- SnRhS (P21/c): HSE computed VBM–CBM gap 0.55 eV
- nickel-tungsten-boron metallic glass (50 at.% Ni, 22 at.% W and 28 at.% B): r²SCAN (remark: a learned potential made the glass) cv (harmonic, 500 K) 0.320 J g⁻¹ K⁻¹, cv (harmonic, 600 K) 0.326 J g⁻¹ K⁻¹
- IrSiTe(001) surface (P21/c), Te termination above Si, from the bulk band edges: HSE VBM depth below vacuum 5.45 eV
- Sc8Te (P-62m): r²SCAN lattice vibrational free energy at 50 K 30 meV per atom, lattice vibrational free energy at 100 K 27 meV per atom, lattice vibrational free energy at 200 K 9 meV per atom, lattice vibrational free energy at 298 K -20 meV per atom, lattice vibrational free energy at 600 K -153 meV per atom, lattice vibrational free energy at 1000 K -388 meV per atom
- zinc tungstate (ZnWO4) (P2/c): PBE+U highest zone-center phonon frequency with LO-TO splitting 861 cm⁻¹
- Cs3Cu5O4 (C2/m), temperature: 300: HSE lattice thermal conductivity along the c axis at 300 K (BTE, HSE06) 0.59 W m⁻¹ K⁻¹
- Pr3NbO7 (Cmcm): r²SCAN electron effective mass along the c axis 0.98 m0, electron effective mass along a 31 m0
- GaNi4La2P3 (P-4m2): r²SCAN real permittivity ε′ at 633 nm 4.2, imaginary relative permittivity (2nk) at 633 nm 11
- (C6H10O4N2)Cl2 (P-1): r²SCAN+rVV10 energy above the convex hull 166 meV per atom, E_coh per atom 4.46 eV/atom, D_calc 1.82 g/cm^3
- V2MoCo (Fm-3m), neutral V-on-Co antisite, 32-atom cell: r²SCAN+rVV10 D(E) averaged from about 0.4 eV below to about 0.4 eV above EF 0.765 states/eV per atom, spin polarisation near the Fermi level 29.72 %, total magnetization of the cell 5.389 Bohr magnetons, maximum site-projected spin moment 1.534 Bohr magnetons
- Na2MgHfSe4 (P2/m): r²SCAN hole effective mass along the b axis 0.44 m0, effective mass of holes at 2° to the a-axis 1.0 m0, effective mass of holes at 2° to the ab-plane normal 5.5 m0
- ZnCuPt2 (I4/mmm): r²SCAN total DOS at the Fermi energy calculated with SOC 0.35 per eV per atom, binding energy per atom relative to free atoms (SOC included) 4.31 eV/atom
- Ca2PCl (C2/c): r²SCAN+rVV10 energy above the convex hull 0.0 meV per atom, E_coh per atom 4.30 eV/atom, D_calc 2.46 g/cm^3
- FePd3Ni4 (Immm): PET-OMat-S (machine-learned potential) (remark: without LO-TO splitting) highest-frequency Γ mode without LO–TO splitting 246 cm⁻¹
- PaTlLiTe3 (P21/m): r²SCAN+rVV10 shifted to the HSE06 gap refractive index n at 15° from [100] (λ = 589 nm) 2.71, refractive index at 589 nm nearly normal to the ac plane 2.90, refractive index at 589 nm at 29° to the c axis 2.92
- NbBaRbO4 (P4/nmm): G₀W₀@r²SCAN, before the exciton computed G0W0 band gap without excitonic effects 3.24 eV
- Pt3IrY2Si4 (P-4m2): r²SCAN reflectance at 450 nm 44 %, reflectance at 550 nm 42 %, reflectance at 633 nm 47 %, reflectance at 650 nm 48 %
- Hf2N (Pnnm): GGA-PBEsol (remark: without LO-TO splitting) highest-frequency Γ mode without LO–TO splitting 567 cm⁻¹
- Zn2GeSe4 (I-42m), at a temperature of 600 K: r²SCAN size of cubic forces relative to harmonic forces in per cent for classical thermal motion 26, % of heat-carrying phonon scattering from 4ph processes 17, percentage of lattice thermal conductivity from wave-like tunnelling 4
- Y4C7 (P21/c), electron transport: HSE06 with spin–orbit coupling (S²σ/τ)_max at T = 300 K 4.3 ×10¹⁰ W/(m K² s), (S²σ/τ)_max at T = 600 K 12 ×10¹⁰ W/(m K² s), (S²σ/τ)_max at T = 900 K 24 ×10¹⁰ W/(m K² s)
- Zr5SnSb2 (C2/c): SOGGA D(E) averaged from about 0.4 eV below to about 0.4 eV above EF 0.801 states/eV per atom
- La2NTe (P4/nmm): r²SCAN shear modulus μ 27 GPa, elastic modulus (E) 72 GPa
- half-Heusler PtTiGe (F-43m), Ge-site Si, in the growth regime where the defect forms most readily: r²SCAN with HSE06 band edges defect formation energy with EF halfway between the VBM and CBM 0.01 eV
- cadmium orthosilicate (Cd2SiO4) (I-42m): DFT-LDA volume 14.7 Å³ per atom
- Mn2MgSc6 (Immm): r²SCAN formation enthalpy 0.02 eV/atom
- AgV2P3O11 (C2/c): r²SCAN+U site-projected magnetic moment of V 1.52 Bohr magnetons
- hexagonal rhodium monoboride: r²SCAN computed VBM–CBM gap 0.00 eV
- a-Ta26.8Si2O71.1: r²SCAN+rVV10 (remark: a learned potential made the glass) optical relative permittivity ε_opt 4.06, static dielectric constant (electronic + ionic) 17.1
- AgAlS2(101) on a MgSiAs2(101) substrate, fit 2: r²SCAN+rVV10 min. cross-interface atomic distance 2.40 Å
- V5GeB2 (I4/mcm): r²SCAN principal EFG component Vzz at the Ge site 3.05 ×10²¹ V/m², asymmetry parameter η of the Ge EFG tensor 0.00, magnitude of e²qQ/h at the Ge site 14.5 MHz, max. NQR freq. (Ge) 2.41 MHz, principal EFG component Vzz at the B site 0.46 ×10²¹ V/m², asymmetry parameter η of the B EFG tensor 0.08
- FeCoS2 (Aem2): r²SCAN mean local plus induced spin moment per Co atom 1.94 Bohr magnetons, mean local plus induced spin moment per Fe atom 3.47 Bohr magnetons
- Ba2CoP2O8 (P21/c): r²SCAN+U (remark: has imaginary modes) max. phonon frequency 1164 cm⁻¹